Formula  Method  Remark  Result
2L-Ni$_2$AsTe$_2$  r2SCAN+rVV10  -  normal stiffness 40.6 GPa/nm; shear stiffness 11.1 GPa/nm; gap between the layers' outermost nuclei 3.37 Å
bilayer Cu2Cl(OH)3  r2SCAN+rVV10  this method failed a lab check: normal stiffness  normal stiffness 137 GPa/nm